DFT results

orthorhombic Au2Al(013) slab (Pnma, orthorhombic), terminated by AuAl over Au by r²SCAN => work function 4.87 eV
Tm4AsS3 (Cmmm), (021) surface by r2SCAN+rVV10 => work function 2.56 eV
LiSrCu (C2/m), (100) surface by r²SCAN => work function 2.80 eV
orthorhombic neptunium(001) slab, film thickness 5.9 Å by GGA-PBEsol => work function 2.89 eV
tetragonal ordered CaIn4.5Ga0.5(100) slab (P4/mmm, tetragonal), terminated by a half layer of In over Ca2In3Ga by r²SCAN => work function 3.99 eV
Ce2NiB10 (Pbam), (010) surface, ending in 2 B over Ce by r²SCAN => work function 3.41 eV
cubic Ti6ZnBi(110) slab (Pm-3, cubic), terminated by ZnBi over 2 Ti by r²SCAN => work function 4.15 eV
rhombohedral MnCu3Al4(10-14) slab (R-3m, rhombohedral) by r²SCAN => work function 4.25 eV
A15 Mo3Sn (Pm-3n), (310) surface by r2SCAN+rVV10 => work function 4.37 eV
orthorhombic ordered Hf1.5Zr0.5Ga(111) slab (Fmm2, orthorhombic), terminated by Hf over Ga and Zr by r²SCAN => work function 3.69 eV
Eu8In3 (P-1), (010) surface, ending in half a plane of Eu over In by r²SCAN => work function 2.92 eV
V12CoAl3 (Pmmm), (001) surface, ending in half a plane of V over V2Al and V by r²SCAN => work function 3.87 eV
cubic ordered Ba0.5Ca0.5Ir2(110) slab (F-43m, cubic) by r²SCAN => work function 3.60 eV
LaCuSi (P63/mmc), (10-12) surface by GGA-PBEsol => work function 3.41 eV
Ag2ZnSnTe2S2 (Fmm2), (001) surface, ending in half a plane of Ag over 2 S by r2SCAN+rVV10 => work function 4.81 eV
BaNiO3-type barium titanium selenide(10-11) slab, terminated by a half layer of Se over BaSe by r2SCAN+rVV10 => work function 5.13 eV
hexagonal Ta2GeC(10-10) slab (P63/mmc, hexagonal) by r²SCAN => work function 4.03 eV
tetragonal ErTiGe(101) slab (P4/nmm, tetragonal), terminated by Ti over 2 Ge by r²SCAN => work function 3.65 eV
monoclinic Sc5TiN6(010) slab (C2/m, monoclinic), terminated by Sc2N2 over ScTiN2 by r²SCAN => work function 2.10 eV
rhombohedral TaMoN(11-20) slab (R3m, rhombohedral), film thickness 5.9 Å by r2SCAN+SOC => work function 3.29 eV
tetragonal RuPt5Pd4(110) slab (P4/mmm, tetragonal), film thickness 5.8 Å by HSE12s => work function 5.34 eV
tetragonal BiIn3Te2(101) slab (I4/mmm, tetragonal), terminated by a half layer of Bi over In by r2SCAN+rVV10 => work function 4.39 eV
Ca3Mg2Zn2, (100) thin film, roughly 11 angstroms thick, using the ordered phase's crystallographic axes, outermost magnesium atoms replaced by indium by r²SCAN => work function 3.50 eV
tetragonal Ti2NbGe2(100) slab (P4/mbm, tetragonal), film thickness 10.2 Å by r2SCAN+D3(BJ) => work function 4.16 eV
orthorhombic CaBi2(021) slab (Cmcm, orthorhombic) by r²SCAN => work function 4.14 eV
Mg7Pt2Au2 (I4/mmm), (001) surface by r²SCAN => work function 2.92 eV
tetragonal ScTi2Co3(103) slab (P4/mmm, tetragonal) by r²SCAN => work function 4.06 eV
monoclinic Sc5O(10-2) slab (C2/c, monoclinic) by r²SCAN => work function 3.07 eV
HfMn6Ge6 (P6/mmm), (0001) surface by RPBE => work function 4.75 eV
rhombohedral YNiAl4Ge2(0001) slab (R-3m, rhombohedral), terminated by Al over Ge by r²SCAN => work function 3.80 eV
rhombohedral Mn2Fe2Co(11-20) slab (R3m, rhombohedral), film thickness 3.6 Å by HSE06 (remark: doubtful) => work function 3.43 eV
hexagonal TiCoGe(10-11) slab (P-62m, hexagonal) by r²SCAN => work function 3.87 eV